{"compound": "TbAl4", "space_group": "Imma", "method": "r2SCAN+D3(BJ)", "remark": "other calculations of this phase find no net moment", "net magnetic moment [μB per formula unit]": 5.96}
{"compound": "RhSbSe2S", "space_group": "Pnma, no. 62", "method": "DFT-r2SCAN", "total magnetic moment [μB per formula unit]": 0.00}
{"compound": "Mo3Pt", "space_group": "P6_3/mmc, no. 194", "method": "DFT-r2SCAN", "M_tot per f.u. [μ_B]": 0.00}
{"compound": "CoIr3", "space_group": "P63/mmc", "method": "DFT-r2SCAN", "magnetic moment [μB/formula unit]": 3.42}
{"compound": "Ru2CoNi", "space_group": "P2/m, no. 10", "method": "DFT-PBEsol", "remark": "doubtful; another spin order may be lower", "total magnetic moment [μB/formula unit]": 2.28}
{"compound": "Pb2MoO5", "space_group": "C2/m", "method": "DFT-r2SCAN", "magnetic moment [μB per formula unit]": 0.00}
{"compound": "NbPdP8", "space_group": "P-31c, no. 163", "method": "DFT-PBEsol", "total magnetic moment [μB per formula unit]": 0.00}
{"compound": "Zr3TiIn4Si6Te2", "space_group": "Pm", "method": "r2SCAN+rVV10", "M_tot per f.u. [μ_B]": 0.00}